Computed values

| formula | symmetry | case | expt. | functional | result |
|---|---|---|---|---|---|
| FePS3 | C2/m | atomically thin sheet, 2-layer | - | rev-vdW-DF2 | cleaving energy 0.33 J/m2 |
| TiTaAg2 | P-6m2 | - | - | PET-OMAD-S (machine-learned potential) | formation energy from the elements 0.18 eV per atom |
| Na4PtH4 | I4/m | - | - | r2SCAN+rVV10, for the best-conducting or the mean polarisation | lowest plasmon energy (best-conducting or mean polarization) 3.51 eV |
| MgAl2O4 spinel | - | - | - | GLLB-SC | computed VBM–CBM gap 8.94 eV |
| Ag2HgS2 | C2/m | - | Ag2HgS2 (imiterite, P21/c): density = 7.85 g/cm³ | r2SCAN+D4 | mass per unit volume 6.91 g/cm^3; decomposition energy (negative if stable) 6 meV/atom |
| LaY | P-6m2 | - | - | DFT (PBE) | magnetic moment per atom 0.00 μ_B/atom |
| wurtzite ZnS | - | ε_biax = +2.25% in the (0001) plane | - | Stillinger-Weber (force field) | frequency of the lowest Γ-point optical mode (negative values denote imaginary frequencies) 88.68 cm^-1 |
| chalcopyrite ZnSnP2 | I-42d | - | band gap = 1.45 eV (chalcopyrite) | r2SCAN+rVV10 | computed minimum direct band gap 1.28 eV |